Within r2SCAN+U, Ba2Fe3O8Y (space group No. 123) is found to have a computed E_g of 1.48 eV.
Within BEEF-vdW, NiSi3TiZr (space group No. 38) is found to have a computed E_g of 0.00 eV.
Within HSE06 hybrid DFT, a F6In2Ti(010) slab (space group No. 12) (11.3 Å film) is found to have a computed E_g of 2.24 eV.
Al2AsGe2PSr4 (space group No. 6) was studied in r2SCANh, where its computed E_g equals 0.81 eV.
Within HSE06 hybrid DFT, Li20Al4H7F25 (space group R3) is found to have a computed E_g of 6.34 eV.
Within HSEsol, CoIn3Ir2 (space group No. 164) (on the lattice of CoNi2In3) is found to have a computed E_g of 0.00 eV.
Within HSE06 hybrid DFT, AlGaNbTi (space group No. 47) (-2% biaxial strain in the (100) plane) is found to have a computed E_g of 0.00 eV.
Within HSE06 hybrid DFT, LiRuSbZr (space group No. 216) is found to have a computed E_g of 1.90 eV.
Bi2Hf5Ti17O48 (space group P1) was studied in HSE06 hybrid DFT, where its computed E_g equals 2.16 eV.
lawsonite (CaAl2Si2O7(OH)2·H2O) (space group No. 63) was studied in B3LYP, where its computed E_g equals 7.41 eV.
Within r2SCAN meta-GGA, Cr2C (space group R-3m) is found to have a computed E_g of 0.11 eV.
β-magnesium silicide (+1% biaxial strain in the (001) plane) was studied in DFT-LDA (remark: doubtful: the gap is so narrow that the bands may be crossed or inverted), where its computed E_g equals 0.05 eV. As measured, unstrained Mg2Si (antifluorite, Fm-3m) has a band gap of 0.77 eV (0 K, indirect).
Within PBEsol+DMFT, Ruddlesden–Popper potassium tetrafluoronickelate(II) (remark: not the ground state) is found to have a computed E_g of 6.94 eV.
GeHf2N (space group No. 194) was studied in r2SCAN meta-GGA, where its computed E_g equals 0.00 eV.
delafossite CuAlO2 (space group R-3m) (+1.5% biaxial strain in the (10-10) plane) was studied in PBE0, where its computed E_g equals 4.04 eV.
ordered ZnTe0.25Se0.75 (space group No. 166) was studied in r2SCAN+D3(BJ), where its computed E_g equals 1.66 eV.
Within HSE06 hybrid DFT, hafnium tetraiodide (space group No. 15) is found to have a computed E_g of 2.86 eV.
Within HSE06 hybrid DFT, a (100) slab of BiNY2 (about 11 Å thick (on the ordered crystal's own axes), with La for the outermost Y) is found to have a computed E_g of 0.00 eV.
Within HSE06 hybrid DFT, CsRb3Te2 (space group P-4m2) is found to have a computed E_g of 2.58 eV.
Within r2SCAN meta-GGA, GdNaO2 (space group No. 166) is found to have a computed E_g of 4.57 eV.
CGaTiZr (space group No. 6) (1 + 1 superlattice) was studied in PBEsol+DMFT, where its computed E_g equals 0.00 eV.
AlNiPPd4 (space group No. 123) was studied in r2SCAN meta-GGA, where its computed E_g equals 0.00 eV.
Within HSE03, mercury(II) hexafluorosilicate (space group No. 148) is found to have a computed E_g of 5.02 eV.
Na3Sr3AlP4 (space group P63mc) was studied in HSE06 hybrid DFT, where its computed E_g equals 1.79 eV.